compound	symmetry	method	result
monoclinic TaSn3S5Se3	Pm, no. 6	r²SCAN+rVV10	volume of the conventional unit cell (Z = 1) 287.8 Å³
hexagonal In3PAs2	P63mc, no. 186	PET-OMat-S+D3(BJ) (machine-learned potential)	volume of the conventional unit cell 330.7 Å³; number of atoms in the cell 12; volume per atom 27.56 Å³
cubic Nb3Pd	Pm-3n, no. 223	rSCAN	volume of the conventional unit cell (Z = 2) 138.0 Å³
tetragonal TiWAl6	P4/mmm, no. 123	PET-OMAD-S (machine-learned potential)	volume of the conventional unit cell (8 atoms) 120.9 Å³; volume per atom 15.12 Å³